Calculated properties

PdGeO4 (C2/m), interstitial Ge
functional: r2SCAN+rVV10 with HSE06 band edges
remark: further charges may be stable
0–0 transition energy for hole capture starting from charge state +3: 1.27 eV
lattice reorganization energy λ (h⁺ capture, initial q = +3): 0.49 eV
average phonon energy for hole capture in charge state +3: 62 meV
lower bound on the HR factor for hole capture at charge +3: 7.8
classical NMP hole-capture barrier (initial charge state +3): 0.31 eV
free-to-bound emission peak (radiative hole capture, initial q = +3): 0.78 eV

double perovskite La$_{2}$ZnPtO$_{6}$, Li-for-Zn substitution (Li$_\text{Zn}$)
functional: r2SCAN with HSE06 band edges
remark: further charges may be stable
zero-phonon line for electron capture in charge state 0: 2.91 eV
d$_{FC}$ (electron capture, initial charge state 0): 0.60 eV
average phonon energy ⟨ħω⟩ for electron trapping at a defect of charge 0: 65 meV
lower limit of the Huang-Rhys parameter for electron capture at q = 0: 9.4
classical NMP barrier (e⁻ capture, initial charge state 0): 2.20 eV
PL peak position for radiative electron capture by the 0 charge state: 2.31 eV

GaAlN$_{2}$ (I-42d, #122), N-on-Ga antisite defect (N$_\text{Ga}$)
functional: r2SCAN with HSE06 band edges
remark: further charges may be stable
0–0 transition energy for hole capture starting from charge state 0: 2.18 eV
lattice reorganization energy λ (h⁺ capture, initial q = 0): 1.24 eV
average phonon energy for hole capture in charge state 0: 36 meV
lower bound on the HR factor for hole capture at charge 0: 34.6
classical NMP hole-capture barrier (initial charge state 0): 0.18 eV
free-to-bound emission peak (radiative hole capture, initial q = 0): 0.94 eV

W$_{3}$Te$_{2}$Se$_{4}$ (P-6m2, #187), W vacancy (V$_\text{W}$), 1a site at (0, 0, 0)
functional: r2SCAN+rVV10 with HSE06 band edges
zero-phonon line for electron capture in charge state +1: 0.68 eV
d$_{FC}$ (electron capture, initial charge state +1): 0.02 eV
PL peak position for radiative electron capture by the +1 charge state: 0.66 eV
emission FWHM at 300 K for electron capture in charge state +1: 0.08 eV

monoclinic ZrO2 (P21/c), interstitial Mo
functional: r2SCAN with HSE06 band edges
remark: further charges may be stable
0–0 transition energy for hole capture starting from charge state +2: 2.77 eV
lattice reorganization energy λ (h⁺ capture, initial q = +2): 0.91 eV
free-to-bound emission peak (radiative hole capture, initial q = +2): 1.86 eV
photoluminescence linewidth at 300 K for recombination of a valence-band hole with the defect in charge state +2: 0.63 eV

Y6MoO12 (R-3), interstitial Mo
functional: HSE06 hybrid DFT
zero-phonon line for electron capture in charge state +6: 2.11 eV
average phonon energy ⟨ħω⟩ for electron trapping at a defect of charge +6: 72 meV

Mg$_{4}$TeSe$_{2}$S (P-4m2, #115), Tm-for-Mg substitution (Tm$_\text{Mg}$), 2g (0, 0.5, 0.61)
functional: r2SCAN+rVV10 with HSE06 band edges
remark: further charges may be stable
0–0 transition energy for hole capture starting from charge state 0: 2.28 eV
lattice reorganization energy λ (h⁺ capture, initial q = 0): 0.89 eV
average phonon energy for hole capture in charge state 0: 28 meV
lower bound on the HR factor for hole capture at charge 0: 31.5
classical NMP hole-capture barrier (initial charge state 0): 0.54 eV
free-to-bound emission peak (radiative hole capture, initial q = 0): 1.39 eV

zinc-blende ZnSe (F-43m, #216), interstitial Zn (Zn$_\text{i}$)
functional: r2SCAN with HSE06 band edges
remark: further charges may be stable
0–0 transition energy for hole capture starting from charge state 0: 1.88 eV
lattice reorganization energy λ (h⁺ capture, initial q = 0): 0.26 eV
average phonon energy for hole capture in charge state 0: 24 meV
lower bound on the HR factor for hole capture at charge 0: 11.0
classical NMP hole-capture barrier (initial charge state 0): 2.46 eV
free-to-bound emission peak (radiative hole capture, initial q = 0): 1.61 eV